Computed values

DFT (r2SCAN) run on cobalt mononitride (space group F4̄3m, no. 216), -4.5% axial strain along [110] at fixed cross-section finished: minimum optical phonon frequency ω_min at the Γ point (imaginary modes negative) = 675.7 cm⁻¹
DFT-PBEsol run on bismuth niobate (space group P2/c, no. 13) finished: minimum optical phonon frequency ω_min at the Γ point (imaginary modes negative) = 66.27 cm⁻¹, ⟨ε∞⟩ = 6.997, orientationally averaged refractive index in the long-wavelength limit = 2.645